Simulation summary

Crystal & Space group & Theory & Remark & Total magnetic moment [μB per formula unit] \\
\hline
ZrNi4Be8 & I4/mmm & DFT-PBE & - & 0.00 \\
strontium vanadium molybdenum oxide Sr2VMoO6 & Fmm2 & r²SCAN+U & - & 0.00 \\
stannite Cu2MnSnS4 & I-42m & DFT-PBE & other calculations of this phase find no net moment & 4.84 \\
Hf2PdAl3 intermetallic & P63/mmc & DFT-r2SCAN & the magnetic order is undecided & 1.29 \\
tetragonal BaNi2As2 & I4/mmm & DFT-r2SCAN & - & 0.00 \\
Co2In3 & P-3m1 & HISS & another spin order may be lower & 3.89 \\
PbO & C2/c & DFT-HSE06 & - & 0.00 \\
KRa4F10 & I4/m & DFT-r2SCAN & - & 1.00 \\
VMnIrRh intermetallic & Pmmm & optB88-vdW & doubtful & 1.60 \\
iron gold sulfide FeAuS2 & I-42d & DFT-r2SCAN & - & 0.00 \\
VF4 & Pmna & r²SCAN+U+rVV10 & - & 0.00 \\
EuO(NO3) & Aem2 & r²SCAN+rVV10 & - & 6.0 \\